Calculated properties

According to r²SCAN+U, MnCrSbO6 in P4_2nm, tetragonal has a net magnetic moment of 0.00 μB per formula unit. At the r2SCAN meta-GGA level, MgIrH in P4/mmm, tetragonal shows a net magnetic moment of 0.00 μB per formula unit. According to rev-vdW-DF2, PbMgSe2 in P3m1, trigonal has a net magnetic moment of 0.00 μB per formula unit. At the r2SCAN meta-GGA level, AgCd2AlSe4 in I-42m, tetragonal shows a net magnetic moment of 0.00 μB per formula unit.